{"compound": "Ra2SrS3", "space_group": "No. 71", "method": "PET-MAD-S 1.6 (machine-learned potential)", "unit cell volume (12 atoms) [Å³]": 395.2}
{"compound": "IrRh5Pt2Al8", "space_group": "Fmmm", "method": "r2SCAN", "volume of the conventional unit cell (64 atoms) [Å³]": 867.4, "volume per atom [Å³]": 13.55}
{"compound": "SnGe3Si2N8", "space_group": "No. 5", "method": "PBEsol", "unit cell volume [Å³]": 315.6, "number of atoms in the cell": 28}
{"compound": "HfPtSi", "space_group": "F-43m", "method": "rSCAN", "conventional cell volume [Å³]": 222.8, "number of formula units Z": 4, "volume per atom [Å³]": 18.57}
{"compound": "LiCd2AlSe4", "space_group": "No. 82", "method": "LDA", "cell volume (Z = 2) [Å³]": 389.1}
{"compound": "vacancy-ordered double perovskite cesium tellurium bromide", "space_group": "No. 225", "method": "r2SCAN", "conventional cell volume (36 atoms) [Å³]": 1358, "volume per atom [Å³]": 37.71}
{"compound": "Li3AsO4", "space_group": "I-42m", "method": "PET-OMat-S (machine-learned potential)", "cell volume V (Z = 2) [Å³]": 173.2, "volume per atom [Å³]": 10.83}
{"compound": "rocksaline MgMoN2", "method": "AM05", "unit cell volume (Z = 2) [Å³]": 77.32, "volume per atom [Å³]": 9.665}
{"compound": "SnGe2SiS8", "space_group": "No. 81", "method": "HSE06", "cell volume V [Å³]": 303.7, "number of atoms in the cell": 12}
{"compound": "SrFeCoP2", "space_group": "I-4m2", "method": "HSE03", "unit-cell volume [Å³]": 160.4, "number of atoms in the cell": 10, "volume per atom [Å³]": 16.04}
{"compound": "SrAg5Sn2", "space_group": "No. 71", "method": "r2SCAN", "cell volume [Å³]": 367.4, "number of atoms in the cell": 16}
{"compound": "Mg3Zn3W2N8", "space_group": "No. 6", "method": "PBEsol", "volume of the unit cell [Å³]": 199.7, "number of formula units Z": 1}
{"compound": "CdIn2S4", "space_group": "Fd-3m", "method": "r2SCAN", "unit-cell volume [Å³]": 1301, "number of atoms in the cell": 56}
{"compound": "KGdS2", "space_group": "R-3m", "method": "PBE", "unit-cell volume (hexagonal axes, 12 atoms) [Å³]": 322.1}
{"compound": "Sn3Ge4Si3", "space_group": "Cm", "method": "MACE-MPA-0 (machine-learned potential)", "unit cell volume [Å³]": 513.2, "number of formula units Z": 2, "volume per atom [Å³]": 25.66}
{"compound": "pyrite iron disulfide", "method": "PBE", "unit cell volume (12 atoms) [Å³]": 159.0}
{"compound": "LiMoPO", "space_group": "No. 51", "method": "r2SCAN", "unit cell volume [Å³]": 114.3, "number of atoms in the cell": 8}
{"compound": "PbGe7", "space_group": "No. 38", "method": "PBE", "unit cell volume [Å³]": 420.1, "number of formula units Z": 2, "volume per atom [Å³]": 26.25}
{"compound": "Ag2S", "space_group": "Cmcm", "method": "r²SCAN+rVV10", "unit cell volume [Å³]": 232.2, "number of atoms in the cell": 12}
{"compound": "Ti3Ni2Ag3", "space_group": "No. 189", "method": "optPBE-vdW", "unit cell volume [Å³]": 125.6, "number of atoms in the cell": 8}
{"compound": "PuPt3", "space_group": "P4/mmm", "method": "PBEsol", "remark": "not the ground state", "volume of the unit cell [Å³]": 68.78, "number of formula units Z": 1}
{"compound": "Zn2Ni3MnO8", "space_group": "R-3m", "method": "r2SCAN", "cell volume (hexagonal axes, Z = 3) [Å³]": 417.1}
{"compound": "MnZnOS", "space_group": "No. 156", "method": "PBE", "unit cell volume [Å³]": 67.06, "number of atoms in the cell": 4}
{"compound": "AuLi", "space_group": "P213", "method": "PET-MAD-S 1.6 (machine-learned potential)", "unit cell volume (Z = 4) [Å³]": 123.6}
{"compound": "Pt7Co", "space_group": "No. 225", "method": "optB86b-vdW", "unit cell volume (32 atoms) [Å³]": 478.1}
{"compound": "pyrochlore yttrium dititanate", "method": "HSE06", "unit cell volume [Å³]": 1019, "number of atoms in the cell": 88}
{"compound": "RhGa3", "space_group": "No. 136", "method": "PBE", "unit cell volume (Z = 4) [Å³]": 286.2}
{"compound": "La2AgAu", "space_group": "R3m", "method": "WC", "unit cell volume (hexagonal axes, Z = 3) [Å³]": 352.3, "volume per atom [Å³]": 29.36}
{"compound": "Mg2YPd3", "space_group": "P4/mmm", "method": "OFR2", "conventional cell volume [Å³]": 104.1, "number of formula units Z": 1}
{"compound": "Ba2SrTi3O9", "space_group": "No. 99", "method": "rigid-ion Morse (force field)", "remark": "doubtful", "cell volume [Å³]": 188.6, "number of atoms in the cell": 15, "volume per atom [Å³]": 12.58}
{"compound": "Ta2NiAl3", "space_group": "No. 166", "method": "r2SCAN", "volume of the unit cell (hexagonal axes, Z = 3) [Å³]": 262.9}
{"compound": "CaZn5", "space_group": "No. 216", "method": "PBE+D4", "unit cell volume [Å³]": 418.7, "number of formula units Z": 4}